Computed values

Formula; Space group; Functional; Magnetisation μ_0M [T]; Spin polarization at the Fermi level [%]
RhMgTeO6; P-31c; r2SCAN; 0.12; -100
intermetallic VFePd2; P4/mmm; r2SCAN; 0.16; -85